Computed values

ScBi3Ti2O9 in C2/m; DFT (PBEsol); DOS near EF (about ±0.4 eV): 0.164 states/eV per atom
La2Ni4AlP3 in P-4m2, neutral V(La) defect, supercell size: 30 atoms; DFT (r2SCAN); DOS near EF (about ±0.4 eV): 0.579 states/eV per atom
Si7C in Cm; MGGAC; DOS near EF (about ±0.4 eV): 0.032 states/eV per atom
Fe9Se7S in F-43m; DFT (PBEsol) (remark: doubtful); DOS near EF (about ±0.4 eV): 0.945 states/eV per atom; spin polarization ratio near the Fermi energy: -55.04 %; maximum site-projected spin moment: 1.826 μ_B; energy relative to the composition-weighted average of Fe9Se8 and Fe9S8 in their Fm-3m forms: 11.84 meV per atom
MnTa2S4Se2 in P3m1, Zr substituting for Ta (site 1 of 2), 1 in 8; MS-PBEl (remark: not the ground state); DOS near EF (about ±0.4 eV): 0.487 states/eV per atom; spin polarization ratio near the Fermi energy: 13.52 %; net spin magnetic moment per cell: 13.71 μ_B; maximum site-projected spin moment: 3.205 μ_B
Nb2MoCrN4 in C2/m, neutral Cr-on-Nb antisite, 32-atom cell; hybrid DFT (HSE06); DOS near EF (about ±0.4 eV): 0.161 states/eV per atom; spin polarization ratio near the Fermi energy: 20.32 %; net spin magnetic moment per cell: 1.053 μ_B; maximum site-projected spin moment: 2.584 μ_B
CaMg2Pd2 in I4/mmm; DFT (LDA); DOS near EF (about ±0.4 eV): 0.375 states/eV per atom
TiZrN2 in C2/m; DFT (PBEsol); DOS near EF (about ±0.4 eV): 0.381 states/eV per atom
BaCd2 in Imma; DFT (PBEsol); DOS near EF (about ±0.4 eV): 0.768 states/eV per atom
Ca2Pt3AgGe4 in P-4m2, neutral V(Pt) defect (4-fold site), supercell size: 30 atoms; hybrid DFT (HSE06); DOS near EF (about ±0.4 eV): 0.363 states/eV per atom
MgScMoO4 in Imma; DFT (r2SCAN); DOS near EF (about ±0.4 eV): 0.372 states/eV per atom
Zr3PdAl3Ge2 in P31m, Zn(Ge) defect, sublattice concentration 1/6; DFT (r2SCAN); DOS near EF (about ±0.4 eV): 0.598 states/eV per atom
W2Ir3Co3 in P-6m2, neutral Ir-on-Co antisite, 24-atom cell; BEEF-vdW; DOS near EF (about ±0.4 eV): 0.689 states/eV per atom; spin polarization ratio near the Fermi energy: 2.54 %; maximum site-projected spin moment: 0.704 μ_B
BaPtAuAs2 in P4/nmm, neutral Pt-on-As antisite (5-fold site), 30-atom cell; HSE12s; DOS near EF (about ±0.4 eV): 0.326 states/eV per atom